Computed values

Ag2SbTe3 [Immm], 121Sb Mössbauer effect
functional: r2SCAN+rVV10
isomer shift against InSb (Sb): -4.26 mm/s
quadrupole coupling (Sb): 2.44 mm/s
field gradient Vzz (Sb): -5.57 ×10²¹ V/m²
field gradient's asymmetry (Sb): 0.11

Fm-3m Pd(111) on P-3m1 PtSe2(0001)
functional: r2SCAN+rVV10
work of separation: 1.77 J/m²
shortest distance across: 2.38 Å
contact potential: 0.40 eV